Computed values

Br3CsMg (P63/mmc) / vdW-DF3-opt1 / volume of the unit cell 311.8 Å³ / number of formula units Z 2 / volume per atom 31.18 Å³
HfTeSe4 (P2/m) / r2SCAN+rVV10 / volume of the unit cell 160.7 Å³ / number of atoms in the cell 6
AgTa3 (Pm-3m) / DFT-PBE / volume of the unit cell 71.96 Å³ / number of atoms in the cell 4
GaIn2N3 (P-3m1) / DFT-PBEsol / volume of the unit cell (Z = 1) 69.08 Å³
O2Ti (C2/m) / PET-OMat-S (machine-learned potential) / volume of the unit cell 216.3 Å³ / number of atoms in the cell 18
Hf3Ir2Nb3 (Pmm2) / DFT-PBEsol / volume of the unit cell 140.9 Å³ / number of formula units Z 1
ordered Sn0.25Ge0.75O2 (Immm) / DFT-r2SCAN / volume of the unit cell (24 atoms) 240.2 Å³ / volume per atom 10.01 Å³
Ge2W (I4/mmm) / DFT-r2SCAN / volume of the unit cell 90.34 Å³ / number of formula units Z 2
B2 CoAl (Pm-3m) / DFT (LDA) / volume of the unit cell (Z = 1) 21.68 Å³
MoRu3Si3Ta2 (Amm2) / PET-OMAD-S (machine-learned potential) / volume of the unit cell 254.9 Å³ / number of formula units Z 2
BBr2O3RbZn2 (R32) / r2SCAN+D4 / volume of the unit cell (hexagonal axes, 27 atoms) 627.8 Å³
Hf2ZrTiN4 (C2/m) / DFT-r2SCAN / volume of the unit cell 180.3 Å³ / number of formula units Z 2
CuMnO3 (P-1) / DFT-PBE / volume of the unit cell 99.20 Å³ / number of formula units Z 2
CuTa2O6 (Immm) / r2SCAN+U / volume of the unit cell (Z = 4) 426.2 Å³ / volume per atom 11.84 Å³
ordered Sc0.5Al0.5N (R3m) / DFT (LDA) / volume of the unit cell (hexagonal axes) 144.4 Å³ / number of atoms in the cell 12
CrS3Sn (R-3) / r2SCAN+rVV10 / volume of the unit cell (hexagonal axes) 1254 Å³ / number of formula units Z 12 / volume per atom 20.90 Å³